formula; space group; functional; result
WCrB8; C2/m; DFT (PBE); "unit-cell volume 161.1 Å³; number of atoms in the cell 20; volume per atom 8.054 Å³"
TaAs2; I4/mmm; DFT (r2SCAN); "unit-cell volume 99.77 Å³; number of atoms in the cell 6"